Simulation summary

Compound, Symmetry, Functional, Remark, Result
K3Na3As2PH3, R3, GGA-PBEsol, -, "unit cell volume (hexagonal axes, 36 atoms) 842.7 Å³; volume per atom 23.41 Å³"
Pd5GeSi4, P4/mmm, r²SCAN, -, unit cell volume 145.2 Å³; number of formula units Z 1
LaOBr, P4/nmm, GGA-PBE, it relaxed far from the starting structure, volume of the conventional unit cell (Z = 2) 147.7 Å³
TiO2, P6222, SevenNet-0 (machine-learned potential), -, volume of the unit cell 181.2 Å³; number of formula units Z 3; volume per atom 20.14 Å³
Ta2Nb2TiMoN6, P-6, GGA-PBEsol, -, cell volume (Z = 1) 130.7 Å³; volume per atom 10.89 Å³
La2MgHfO6, P2_1/c, HSE, -, unit-cell volume 262.6 Å³; number of formula units Z 2; volume per atom 13.13 Å³
AgPt2Se3, P-3m1, HSE, -, volume of the unit cell 253.2 Å³; number of atoms in the cell 12
CdSn4Te5, P3m1, r²SCAN+rVV10, -, cell volume V 330.5 Å³; number of formula units Z 1